Simulation summary

Within r2SCAN, rhombohedral Ge7Sn5 in R3, no. 146 is found to have a unit-cell volume (hexagonal axes) of 998.3 Å³ and a number of formula units Z of 3.
hexagonal Sc4InGaN2 in P-6m2, no. 187 was studied in MACE-MPA-0 (machine-learned potential), where its unit-cell volume equals 133.1 Å³ and its number of formula units Z equals 1.
Within PET-OMAD-S+D3(BJ) (machine-learned potential), tetragonal Zn5In2Se8 in I-4m2, no. 119 is found to have a unit-cell volume (30 atoms) of 700.8 Å³ and a volume per atom of 23.36 Å³.
Within SevenNet-0 (machine-learned potential), trigonal Sn2Si4C5Ge in P3m1, no. 156 is found to have a unit-cell volume (12 atoms) of 167.1 Å³ and a volume per atom of 13.92 Å³.